Simulation summary

crystal  space group  method  remark  magnetic moment [μB per formula unit]
CsPrZnTe3  No. 63  r²SCAN+rVV10  4f moments left out  0.00
Ca2Ni3O5  No. 71  PBE  another spin order may be lower  3.29
RhPd2Cu5  I4/mmm  r2SCAN  -  0.38
La2CoGa6  Fm-3m  r2SCAN  -  0.00
Ag2GeTe2Se  No. 36  HSE06+D3  -  0.00
Li4AgF5  No. 166  r2SCAN  -  0.00
SrCu2SnSe4  No. 40  r²SCAN+rVV10  -  0.00
Sr2PdGe  Amm2  r²SCAN+rVV10  -  0.00
GdRbS2  No. 166  HSE06  other calculations of this phase find no net moment  7.0
LaAg4In  No. 216  PBE  -  0.00
MgCrF6  No. 148  r²SCAN+U  -  2.0
MoRu4Ge3  I4/mmm  LDA  another spin order may be lower  1.15